First-principles data

compound & symmetry & case & functional & remark & result \\
\hline
MoN & P63/mmc & dilute Sr solute on Mo's site & r2SCAN & - & ΔH_soln (at solute saturation) 3.10 eV; solute relaxation volume 10.5 Å³ per solute atom \\
ZrAl8C7 & #166 & dilute Sb impurity & r2SCAN & it replaces Al & ΔH_soln (at solute saturation) 2.39 eV; solute relaxation volume 5.4 Å³ per solute atom \\
HfAl4C4 & #164 & dilute Ir impurity & r2SCAN & it replaces C & ΔH_soln (at solute saturation) 2.74 eV; solute relaxation volume 10.3 Å³ per solute atom \\
Ca2W2N5 & #12 & dilute Cu impurity & r2SCAN & it replaces Ca & ΔH_soln (at solute saturation) 0.49 eV; solute relaxation volume -2.0 Å³ per solute atom \\
orthorhombic NiGe & - & dilute Zr impurity & r2SCAN & it replaces Ge & ΔH_soln (at solute saturation) 2.00 eV; solute relaxation volume 6.4 Å³ per solute atom \\
CoRu3 & #187 & dilute Mn impurity & r2SCAN & it replaces Co & ΔH_soln (at solute saturation) -0.01 eV; solute relaxation volume 2.6 Å³ per solute atom; solute magnetic moment -3.3 μ_B \\
ScB9N & #166 & dilute Si impurity & r2SCAN & it replaces Sc & ΔH_soln (at solute saturation) 1.94 eV; solute relaxation volume 0.6 Å³ per solute atom \\
rock-salt TiC & - & dilute Ge impurity & r2SCAN & it replaces C & ΔH_soln (at solute saturation) 3.46 eV; solute relaxation volume 12.5 Å³ per solute atom; binding energy Eb of the most strongly bound adjacent solute–vacancy pair 0.09 eV \\
C40 TaSi2 & - & dilute Ca impurity & r2SCAN & it replaces Ta & ΔH_soln (at solute saturation) 2.97 eV; solute relaxation volume 9.9 Å³ per solute atom; binding energy Eb of the most strongly bound adjacent solute–vacancy pair 0.50 eV \\
NbP & I41md & dilute Ca solute & r2SCAN & it replaces Nb & ΔH_soln (at solute saturation) 2.97 eV; solute relaxation volume 11.1 Å³ per solute atom \\
Sc4GeS2 & #63 & dilute Ba impurity & r2SCAN & it replaces Sc & ΔH_soln (at solute saturation) 2.10 eV; solute relaxation volume 25.2 Å³ per solute atom \\
B2 RhAl & Pm-3m & dilute Sr solute & r2SCAN & it replaces Al & ΔH_soln (at solute saturation) 2.45 eV; solute relaxation volume 15.6 Å³ per solute atom \\